Computed values

Ag$_5$Si$_2$Te$_7$ in C2 by r2SCAN+rVV10 => unit cell volume 834.7 Å³, number of atoms in the cell 28
LuNO$_2$Ti in I2$_1$2$_1$2$_1$ by r2SCAN+rVV10 => cell volume V (Z = 4) 222.9 Å³, volume per atom 11.15 Å³
NaO$_6$Sr$_2$ in P4$_2$/mnm by r²SCAN => unit cell volume 265.5 Å³, number of formula units Z 2
HgMg$_2$O$_3$ in P3m1 by r2SCAN+rVV10 => unit cell volume 77.16 Å³, number of atoms in the cell 6
HfTiRh2Si2 in Pmn21 by vdW-DF-cx => volume of the unit cell 178.6 Å³, number of formula units Z 2
simple cubic Ge by PW91 => unit cell volume (1 atom) 20.64 Å³, volume per atom 20.64 Å³
Ag3GeF6 in Pnnm by r²SCAN => conventional cell volume 274.0 Å³, number of atoms in the cell 20, volume per atom 13.70 Å³
KN$_2$Sb in Fd$\bar{3}$m by r2SCAN+rVV10 => unit cell volume 686.2 Å³, number of atoms in the cell 32
Al$_3$FeYb$_2$ in R$\bar{3}$m by r²SCAN => unit cell volume (hexagonal axes) 342.5 Å³, number of formula units Z 3
Sr2La2NaLiS2Se4 in Amm2 by PET-OMat-S (machine-learned potential) => cell volume V 650.9 Å³, number of formula units Z 2
TaSe2 in R-3m by LDA => cell volume V (hexagonal axes) 187.9 Å³, number of atoms in the cell 9, volume per atom 20.88 Å³
C$_3$HfNbTa in P4mm by AM05 => unit cell volume 136.3 Å³, number of formula units Z 2